Computed values

CaCu(CO3)2 (P21/c) / DFT (r2SCAN) (remark: the magnetic order is undecided) / total magnetic moment per atom 0.1 Bohr magnetons per atom
CsNaPd4P4 (Pmc2_1), (100) slab / DFT (r2SCAN) / workfunction 0.6 eV
TbAl2Ge2 (P-3m1) / DFT (r2SCAN) (remark: 4f moments left out) / total magnetic moment per atom 0.0 Bohr magnetons per atom
zinc metaarsenite (P2_1/c) / DFT (r2SCAN) / conduction-band density of states effective mass 2.89 m0 / lightest principal electron mass 0.66 m0 / largest principal value of the conduction-band effective mass tensor 11.11 m0 / energy separation to the next conduction band at the CBM 0.05 eV / hole density-of-states effective mass 5.50 m0 / smallest principal effective mass of holes 2.10 m0
Pa3As4 (I-43d) / DFT (PBEsol) / ρ_calc 10.90 g/cm3 / D(EF) 1.65 per eV per atom
mercury(II) bromide iodide (Cmc2_1) / r2SCAN+D4 / ρ_calc 6.07 g/cm3 / formation energy ΔEcp relative to the most competing phases 5 meV per atom
MoTaW2 (P4mm), at the lattice parameters of TiTaW2 / DFT (r2SCAN) / calculated energy band gap 0.0 eV
Tl2NiMnO6 (R-3) / r2SCAN+U, averaged at 300 K / ⟨mh*⟩ 1.38 m0
HgZnAs (F-43m) / PET-OMat-S (machine-learned potential) / E_f 0.2 eV atom⁻¹
SiGe (P3m1), B substituting for Si (site 1 of 3), 1 in 12 / DFT (PBE) / lattice parameter a 3.919 angstrom / lattice constant c 9.612 angstrom / mean dopant-site bond length (CN = 4) 2.143 angstrom / relative variation of the volume per atom -3.502 %
Mn2Si2O7 (Cm) / r2SCAN+U+rVV10 / calculated smallest direct band-gap energy Eg,dir 2.01 eV
K2HfAs2O6 (R-3m) / r2SCANh / total magnetic moment per atom 0.0 Bohr magnetons per atom